First-principles data

* ordered Ga1.5Al0.5NSb (space group No. 35): DFT-r2SCAN density of states N(E) averaged over approximately EF ± 0.2 eV 0.228 states/eV per atom
* Bi1 Pd2 Te1 (space group No. 187), -1.2% strain applied along the [1-100] axis: DFT (LDA) density of states N(E) averaged over approximately EF ± 0.2 eV 0.515 states/eV per atom, mean magnitude of the group velocity on the Fermi surface 5.893 10⁵ m/s
* AuNiSb (space group F-43m), (110) surface, 6.4 Å film: HISS+SOC (remark: doubtful) density of states N(E) averaged over approximately EF ± 0.2 eV 0.407 states/eV per atom
* Al3 Ni2 Pd1 (space group No. 123): r²SCAN+rVV10 density of states N(E) averaged over approximately EF ± 0.2 eV 0.373 states/eV per atom
* Mo8 Ta1 (space group No. 139), +1.5% shear deformation between [001] and [100]: DFT-r2SCAN density of states N(E) averaged over approximately EF ± 0.2 eV 0.483 states/eV per atom, strain energy 1.030 meV/atom, shear stress 1.477 GPa
* Re3N (space group P-6m2): WC density of states N(E) averaged over approximately EF ± 0.2 eV 0.433 states/eV per atom, mean magnitude of the group velocity on the Fermi surface 6.191 10⁵ m/s
* rock-salt CdTe, +0.8% strain applied along the [001] axis: DFT-HSE06 density of states N(E) averaged over approximately EF ± 0.2 eV 0.322 states/eV per atom, mean magnitude of the group velocity on the Fermi surface 5.164 10⁵ m/s, strain energy 0.239 meV/atom, uniaxial normal stress (compression negative) 0.558 GPa
* Li3ScBi2 (space group P-3m1), on the lattice of Li3TbBi2: DFT-PBEsol density of states N(E) averaged over approximately EF ± 0.2 eV 0.171 states/eV per atom
* Ba1 Ge1 Mg1 (space group No. 129): AM05 density of states N(E) averaged over approximately EF ± 0.2 eV 0.110 states/eV per atom
* Co1 In2 Sn1 (space group No. 216): DFT-PBEsol density of states N(E) averaged over approximately EF ± 0.2 eV 0.991 states/eV per atom, mean magnitude of the group velocity on the Fermi surface 4.001 10⁵ m/s
* HfGe (space group P63/mmc), started as wurtzite: MS2 density of states N(E) averaged over approximately EF ± 0.2 eV 0.158 states/eV per atom, relative energy E_rel (reference: Fm-3m structure) 442.2 meV/atom
* Ta3W2Ru (space group P4/mmm): vdW-DF-C09 density of states N(E) averaged over approximately EF ± 0.2 eV 0.567 states/eV per atom
* SrNi2P2 (space group I4/mmm), (100) surface, 15.6 Å film: DFT-HSE06 density of states N(E) averaged over approximately EF ± 0.2 eV 0.442 states/eV per atom
* MgAg2Zn3 (space group P6/mmm): DFT-r2SCAN density of states N(E) averaged over approximately EF ± 0.2 eV 0.284 states/eV per atom
* Ba1 Cu2 Mg2 (space group No. 139), +1.5% strain applied along the [001] axis: SG4 density of states N(E) averaged over approximately EF ± 0.2 eV 0.570 states/eV per atom, uniaxial normal stress (compression negative) 0.558 GPa
* CaCu2Zn3 (space group P6/mmm): DFT-HSE06 density of states N(E) averaged over approximately EF ± 0.2 eV 0.358 states/eV per atom